Simulation summary

formula & symmetry & method & remark & result \\
\hline
Ba$_3$Nb$_2$O$_7$ & I4/mmm & r2SCAN meta-GGA & metallic, and in good metals electrons carry most of the heat & electronic thermal conductivity by Wiedemann Franz at 300 K 36 W/(m K); bulk over shear modulus 2.04; longitudinal sound speed 6.01 km/s; transverse sound speed 3.27 km/s; mean sound speed 3.65 km/s; Debye temperature 440 K; minimum lattice thermal conductivity 1.1 W/(m K) \\
Sr$_2$SiO$_3$Cl$_2$ & I4/m & r2SCAN meta-GGA & - & energy above hull 0.0 meV/atom; cohesive energy 5.55 eV/atom; density 3.58 g/cm³ \\
La$_6$TeO$_{12}$ & R$\bar{3}$ & GW (G₀W₀@r2SCAN) & - & theoretical band gap 5.18 eV \\
Nb$_4$Mo$_3$Rh & Pmmm & r2SCAN meta-GGA & - & unscreened plasma energy of free electrons 5.01 eV; least unscreened plasma energy over polarisations 4.49 eV; lowest plasmon 11.29 eV; plasmonic quality −ε1/ε2 at 633 nm 0.42; sunlight absorbed by an opaque piece 33 %; daylight through a 10 nm film 15 % \\